First-principles data

At the HSE06 level, InCuSc₂ (space group P4/mmm) shows a cell volume of 79.68 Å³ and a number of atoms in the cell of 4.

At the BEEF-vdW level, Ir₃Cu (space group Cmmm) shows a unit cell volume of 113.9 Å³ and a number of formula units Z of 2.

At the LDA level, Pb2Sn2SeSTe2 (space group P2/m) shows a unit-cell volume (8 atoms) of 224.4 Å³.

According to SCAN+rVV10, TlCl₂Br (space group Cm) has a volume of the unit cell (16 atoms) of 468.4 Å³ and a volume per atom of 29.28 Å³.